Simulation summary

1. AgSn3 (space group I4/mmm): GGA-PBE volume of the unit cell (Z = 2) 208.2 Å³